First-principles data

Calculations on Ca on Zn's site in CaZnF4 in I41/a (in the growth that favours it most) with r²SCAN with HSE06 band edges yield a formation energy (E_F = E_g/2) of 0.48 eV.
With r²SCAN+rVV10, we obtain for K3PbPu3S8 in R-3m, No. 166 a cell volume per atom of 27.9 Å3/atom.
With HSE06, we obtain for HfMo6S14Cl12 in P-3m1 a calculated direct band gap of 2.91 eV.
With r2SCAN, we obtain for NiSn in Pbam a total DOS at the Fermi energy calculated with SOC of 0.34 per eV per atom.
Calculations on V12GaSn3 in Pmmm, No. 47 with r2SCAN yield an orbital-resolved DOS at E_F for V 3d (eV⁻¹ per V atom) of 0.74, an orbital-resolved DOS at E_F for Ga 4s (eV⁻¹ per Ga atom) of 0.014, an orbital-resolved DOS at E_F for Ga 4p (eV⁻¹ per Ga atom) of 0.20, an orbital-resolved DOS at E_F for Sn 5s (eV⁻¹ per Sn atom) of 0.013 and an orbital-resolved DOS at E_F for Sn 5p (eV⁻¹ per Sn atom) of 0.13.
With r2SCAN, we obtain for Sr2GeB2O7 in P-421m a formation energy from the elements of -2.73 eV atom⁻¹.
Calculations on Rb2TcBr2Cl4 in I4/mmm, No. 139 with r²SCAN+rVV10 yield a calculated bandgap of 2.04 eV.
Calculations on Sn3Si5GeC3 in Cm, No. 8 ((001) in-plane biaxial strain of +1.5%) with r2SCAN yield a strain-induced change in total energy of 6.244 meV atom⁻¹ and an average in-plane stress (tensile positive) of 3.549 GPa.
Calculations on LaAgCdAs2 in P3m1, No. 156 with SCAN+rVV10 yield a cell volume per atom of 23.8 Å3/atom.
Calculations on ZrW2VSi4 in C2/m, No. 12 with PET-OMat-S (machine-learned potential) (remark: without LO-TO splitting) yield a highest-frequency Γ mode without LO–TO splitting of 443 cm-1.
Calculations on GdCoGa2 in Cmmm, No. 65 with r2SCAN yield a D(E_F) of 0.56 per eV per atom.
Calculations on Ba2LaTaO6 in R-3, No. 148 ((0001) in-plane biaxial strain of -3%) with PBEsol yield a cell volume per atom of 15.6 Å3/atom.
With r2SCAN, we obtain for Yb6NpO12 in R-3, No. 148 an E_hull of 0.0 meV atom⁻¹, a cohesive energy per atom of 6.12 eV atom⁻¹, a ρ_calc of 9.61 g/cc and a formation energy with SOC of -3.505 eV atom⁻¹.
With r2SCAN, we obtain for GeSi2 in P-3m1, No. 164 a calculated bandgap of 0.74 eV.
With r²SCAN+rVV10, we obtain for Cs2NaScP2 in Ibam, No. 72 (for T = 300 K) a lattice contribution to the thermal conductivity of 1.7 W/(m·K), an isotope-pure lattice thermal conductivity (LTC) of 1.7 W/(m·K), a κ_L at 100 nm grain size of 1.4 W/(m·K), a lattice component of thermal diffusivity of 1.4 mm²/s, a constant-volume heat capacity of 1.27 MJ/(m³ K) and a heat-capacity-weighted mean anharmonic linewidth relative to frequency (%) of 2.0.
Calculations on LaNi2Sn2 in P21/m with r2SCAN yield a spectral position of the reflectivity minimum of 410 nm and a reflectance at the dip of 37 %.
Calculations on a Vac_Zr^× center (site 2 of 3) in YZr5N6 in C2/m, No. 12 (36-atom supercell) with PBEsol yield a mean density of states in a window of roughly ±0.4 eV centred on E_F of 0.252 states/eV per atom.
Calculations on Sc5Co2 in C2/c, No. 15 with r2SCAN yield an absorption cross section per particle volume (C_abs/V) for a small sphere immersed in water, 400 to 700 nm of 15 μm²/μm³ and an absorption cross section per particle volume (C_abs/V) for a small sphere immersed in water, 700 to 1350 nm of 5.2 μm²/μm³.
With r2SCAN, we obtain for SrRh2B2N in I4/mmm an avg. Im ε_inter for λ from 800 to 2500 nm of 12.
Calculations on the MgAl2Se4 homobilayer with r²SCAN+rVV10 (remark: this method failed a lab check: work of separation) yield a work of separation of 0.235 J m-2.
Calculations on LiSrBO3 in P21/c, No. 14 with HSE06 yield a calculated direct band gap of 6.43 eV.
With PBEsol, we obtain for Pd3Ga2 in I4/mmm, No. 139 (remark: without LO-TO splitting) a highest-frequency Γ mode without LO–TO splitting of 206 cm-1.
With r2SCAN, we obtain for HfPdCu4 in F-43m, No. 216 a cell volume per atom of 13.3 Å3/atom.
Calculations on hexagonal KSF with r2SCAN yield an E_hull of 0.0 meV atom⁻¹, a cohesive energy per atom of 4.71 eV atom⁻¹ and a ρ_calc of 2.95 g/cc. Experiment gives K2SiF6 (cubic, Fm-3m) a density of 2.67 g/cm³ (290 K).
With HSE06+SOC, we obtain for electrons in the conduction band of AgAuF6 in R-3, No. 148 a thermoelectric power (TEP) at 300 K with doping of 1e+18 per cubic centimetre of -672 μV K⁻¹, a thermoelectric power (TEP) at 300 K with doping of 1e+19 per cubic centimetre of -473 μV K⁻¹, a thermoelectric power (TEP) at 300 K with doping of 1e+20 per cubic centimetre of -277 μV K⁻¹ and a thermoelectric power (TEP) at 300 K with doping of 1e+21 per cubic centimetre of -101 μV K⁻¹.
Calculations on Cs2PdSb2 in Cmcm, No. 63 with r²SCAN+rVV10 yield an elastic tensor component C44 of 9.3 GPa, an elastic tensor component C55 of 7.1 GPa and an elastic tensor component C66 of 12.2 GPa.
With PBEsol, we obtain for the (001) surface of PbO2 in Pnma (5.6 Å film) (remark: doubtful: the gap is so narrow that the bands may be crossed or inverted) a calculated minimum direct band gap of 0.079 eV.
With r²SCAN+rVV10, we obtain for amorphous zirconium magnesium oxide (Mg/(Zr+Mg) = 0.31) (remark: a learned potential made the glass; this method failed its lab check; its conductivities tend to be low) an Allen-Feldman thermal conductivity at 600 K of 1.26 W/(m·K).
With r2SCAN, we obtain for Cd2SeTe (001) contacted by ruthenium a γ_int of 1.42 J m-2.
With r2SCAN, we obtain for Nb15MoCo16Sn16 in I-43m, No. 217 a calculated bandgap of 0.00 eV.
Calculations on AuNb2Se4 in P3m1, No. 156 with r²SCAN+rVV10 yield an unscreened Drude plasma energy of 2.44 eV, a smallest principal Drude plasma energy ħω_p of 1.69 eV, a lowest bulk plasmon energy of 0.72 eV, a transparency window width above the plasmon energy of 0.29 eV, an absorptance averaged over the solar spectrum in the opaque limit of 64 % and a T_lum (film thickness 10 nm) of 37 %.
With r²SCAN+rVV10, we obtain for CsAg2Br2F in P21/m, No. 11 a m_e* at 19° from the ab-plane normal of 0.32 m_e, an effective electron mass at 19° to the a direction of 0.34 m_e and an electron effective mass along the b axis of 0.39 m_e.